Simulation summary

TlMoO3(IO3) [Pna21] by r²SCAN, static, by perturbation theory → zero-frequency second-order non-linear optical coefficient d of the powder 6.67 pm/V, static-limit second-order nonlinear coefficient d for identical polarisations at the optimum orientation 10.67 pm/V
RbTiO2(OH) [Pm] by r²SCAN, static, by perturbation theory → zero-frequency second-order non-linear optical coefficient d of the powder 6.00 pm/V, static-limit second-order nonlinear coefficient d for identical polarisations at the optimum orientation 10.25 pm/V
InOOH-type HO2Sc by r²SCAN, static, by perturbation theory → zero-frequency second-order non-linear optical coefficient d of the powder 3.26 pm/V, static-limit second-order nonlinear coefficient d for identical polarisations at the optimum orientation 5.14 pm/V
Sr2SnSe3S [Ama2] by r²SCAN, static, by perturbation theory → zero-frequency second-order non-linear optical coefficient d of the powder 16.51 pm/V, static-limit second-order nonlinear coefficient d for identical polarisations at the optimum orientation 24.93 pm/V